Simulation summary

When FeIr2Rh in I-4m2 is calculated with r2SCAN, the formation energy from the elements is -0.1 eV atom⁻¹.
When CuAlBi in #186 is calculated with PET-OMAD-S (machine-learned potential), the formation energy from the elements is 0.1 eV atom⁻¹.
When K2BaB3CN2 in C2 is calculated with r2SCAN+rVV10, the formation energy from the elements is -0.7 eV atom⁻¹.
We ran r2SCAN on tuite (Ca3(PO4)2) and found that its formation energy from the elements is -3.1 eV atom⁻¹. Experimentally, Ca3(PO4)2 (phase not stated) has a formation enthalpy of -4137.6 kJ/mol, or -3.2987 eV/atom (298 K).
When Li10MnO6 in #62 is calculated with r2SCAN+U, the formation energy from the elements is -2.0 eV atom⁻¹.
When CdSiSb2 in #122 is calculated with r2SCAN+rVV10, the formation energy from the elements is 0.0 eV atom⁻¹.
We ran r2SCAN+rVV10 on SnSbTeSe2 in P21/m and found that its formation energy from the elements is -0.3 eV atom⁻¹.
We ran r2SCAN+rVV10 on RbGeNbS5 in #2 and found that its formation energy from the elements is -1.0 eV atom⁻¹.
We ran SCAN on HgScAlSe2Te2 in #5 (remark: doubtful: it includes the strain energy of another functional's geometry) and found that its formation energy from the elements is -0.8 eV atom⁻¹.
We ran r2SCAN on Nb2MnNi3 in #194 and found that its formation energy from the elements is -0.2 eV atom⁻¹.
When TiTaSb in I4/mmm is calculated with r2SCAN, the formation energy from the elements is -0.4 eV atom⁻¹.
When In3Ga3S3TeSe2 in #157 is calculated with r2SCAN+D3(BJ), the formation energy from the elements is -0.6 eV atom⁻¹.